DFT results

a-ZrO₂/AlSb interface by r2SCAN with HSE06 band edges (remark: a learned potential made the glass; doubtful) -> p-type Schottky barrier height 4.20 eV
GaPO₄(101̄2) covered by trigonal GeO₂(101̄1) by r2SCAN+rVV10 -> closest atomic contact across the interface 1.77 Å, interface dipole barrier -1.56 eV
hexagonal ZrRhAl (P6̄2m, #189) by DFT-r2SCAN -> incompressibility 160 GPa
RbTlLi2Cd2Te4 (C222) by DFT (LDA) (remark: doubtful) -> orientationally averaged effective hole mass (harmonic average) 0.451 m_0
Na2TcO4 (Fd-3m) by DFT-r2SCAN -> site-projected magnetic moment of Tc 0.47 Bohr magnetons, site-projected magnetic moment of O 0.04 Bohr magnetons
tetragonal YNbO4 (I41/a), O vacancy by r2SCAN with HSE06 band edges (remark: further charges may be stable) -> emission linewidth at 300 K for hole capture by the +1 charge state 0.68 eV
hexagonal MgAgGa (P6̄m2, #187) by DFT-r2SCAN -> density of states at the Fermi energy 0.28 per eV per atom
α-aluminium oxide, pair made of a silicon atom occupying an aluminum lattice site and a hafnium atom occupying an aluminum lattice site by DFT-r2SCAN -> pair binding energy (Hf_Al⁺¹ + Si_Al⁺¹ → (Hf_Al-Si_Al)⁺², positive if bound) -0.37 eV, pair binding energy (Hf_Al⁺¹ + Si_Al⁻¹ → (Hf_Al-Si_Al)⁰, positive if bound) 2.87 eV, pair binding energy (Hf_Al⁻¹ + Si_Al⁻¹ → (Hf_Al-Si_Al)⁻², positive if bound) 2.26 eV
hexagonal Sc₄AuC₂S (P6̄m2, #187) by DFT-r2SCAN -> average Bader charge of Sc 1.73 e, average Bader charge of Au -1.13 e, average Bader charge of C -2.19 e, average Bader charge of S -1.40 e
HgCd2Se3 (Cc), F on Se's site, site 4a at 0.37 0.42 0.12, in the growth that favours it most by r2SCAN+rVV10 with HSE06 band edges -> defect formation energy E^f for a mid-gap Fermi level 0.70 eV
In2Se3 (C2/m) by DFT-HSE06 -> calculated Eg (direct) 1.10 eV, calculated Eg^SOC 0.98 eV [lab value: In2Se3 (phase not stated): smallest direct gap = 1.42 eV (direct); In2Se3 (α): band gap = 1.2 eV]
tetragonal Li₂ZnSnTe₄ (I4̄2m, #121) by DFT-r2SCAN -> enthalpy of formation -0.66 eV/atom
rhombohedral Tl₂HgBe₂F₈ (R3̄m, #166) by r2SCAN+rVV10 -> hole eff. mass (ab plane) 3.9 m_0, c-axis hole effective mass 4.2 m_0
Cu2InBS4 (I-4), electrons by HSE06 + spin-orbit coupling -> Seebeck coefficient at 900 K and a carrier concentration of 1e+18 cm⁻³ -472 uV/K, Seebeck coefficient at 900 K and a carrier concentration of 1e+19 cm⁻³ -279 uV/K, Seebeck coefficient at 900 K and a carrier concentration of 1e+20 cm⁻³ -128 uV/K
tetragonal BaIn₂Ga₂ (I4/mmm, #139), +2.4% biaxial strain in the (110) plane by DFT-PBEsol -> lowest zone-center optical phonon frequency (negative if imaginary) 44.29 cm⁻¹
SnNb2O6 (C2/c) by DFT-r2SCAN -> average linear TEC at T = 100 K 2.8 ppm/K, average linear TEC at T = 200 K 4.7 ppm/K, average linear TEC at T = 300 K 5.7 ppm/K, average linear TEC at T = 400 K 6.2 ppm/K, average linear TEC at T = 500 K 6.5 ppm/K, average linear TEC at T = 700 K 6.8 ppm/K
La4MgPd (F-43m) by DFT-r2SCAN -> electron count per formula unit in the interstitial region 0.03
tetragonal Ba₂Al (I4/mmm, #139) by PET-MAD-S 1.6 (machine-learned potential) -> Hill shear modulus 8.22 GPa, modulus of elasticity (Hill average) 19.74 GPa, c11 36.27 GPa, c12 6.20 GPa, c13 8.02 GPa, c33 8.08 GPa
monoclinic Sr₃Co₂O₆ (C2/c, #15) by r2SCAN+U -> electron density-of-states effective mass 24 m_0, effective conduction band density of states (300 K) 3e+21 cm^-3, separation between the lowest conduction band and the next one of the same spin 0.00 eV, effective mass of holes 6.4 m_0, density of states effective mass of holes 8.3 m_0, NV (300 K) 6e+20 cm^-3
Ni3Mn2Nb(PO4)6 (P1) by DFT-HSE06 -> calculated band gap 0.70 eV
triclinic PdAu₇In₄ (P1̄, #2) by DFT-r2SCAN -> palladium 4d occupation number per atom 9.4, palladium 4d band centre (filled states only, Fermi level at zero) -3.02 eV, gold 5d occupation number per atom 9.7, gold 5d band centre (filled states only, Fermi level at zero) -4.61 eV, indium 5s occupation number per atom 1.3, indium 5s band centre (filled states only, Fermi level at zero) -5.68 eV
tetragonal Sr₂MnS₂F₂ (P4̄m2, #115) by DFT-r2SCAN -> strontium electric field gradient (Vzz) -1.10 ×10²¹ V/m², electric field gradient asymmetry η at the strontium nucleus 0.15, unsigned quadrupole coupling constant (QCC) of Sr 8.11 MHz, highest nuclear quadrupole resonance frequency of strontium 1.35 MHz, manganese electric field gradient (Vzz) 0.103 ×10²¹ V/m², electric field gradient asymmetry η at the manganese nucleus 0.00
monoclinic LaMnO₄ (P2₁/c, #14) by DFT-HSE06 -> ε∞ 4.35, refractive index 2.09, double refraction 0.170, optical reflectivity at photon energies below Eg 0.124, electronic polarisability 10.3 Å³ per formula unit
monoclinic LaAg₂InF₈ (P2/m, #10) by DFT-r2SCAN -> incompressibility 72 GPa
monoclinic TiGe₂O₆ (C2/c, #15), fluorine atom occupying an oxygen lattice site, site 8f at 0.13 0.48 0.94, in the growth that favours it most by r2SCAN with HSE06 band edges (remark: further charges may be stable) -> E_form at the VBM (q = +1) -2.88 eV
tetragonal Cu₃AgGa₅ (I4̄m2, #119) by DFT-r2SCAN -> enthalpy of formation -0.03 eV/atom
monoclinic Y₆SbTe₃S₂ (C2/m, #12) by r2SCAN+rVV10 -> width of the photon-energy range with hyperbolic dispersion 0.42 eV, average interband contribution to Im(ε) in the 800–2500 nm range 16
AlWO4 (Cmmm), (100) surface, ending in O over AlWO2, from the bulk band edges by DFT-HSE06 -> surface EA 5.61 eV
monoclinic KIn₃Cl₆ (P2₁/c, #14) by r2SCAN+rVV10 -> Bader volume averaged over K sites 21.1 Å3, Bader volume averaged over In sites 24.9 Å3, Bader volume averaged over Cl sites 31.9 Å3
monoclinic CrO(PO₄) (Cc, #9) by r2SCAN+U -> TCW -8.7 K
tetragonal AcTaS₄ (I4₁/amd, #141) by r2SCAN+rVV10 -> convex hull distance ΔE_hull 44 meV atom⁻¹, cohesion energy 5.74 eV/atom, theoretical density 4.99 g cm⁻³, ΔEf with SOC -1.659 eV/atom
orthorhombic TiAuZnGa (Pmmm, #47) by DFT-r2SCAN -> electronic density of states near the Fermi level (within about 0.2 eV) 0.515 states/eV per atom, Fermi velocity averaged over the Fermi surface 4.751 10⁵ m/s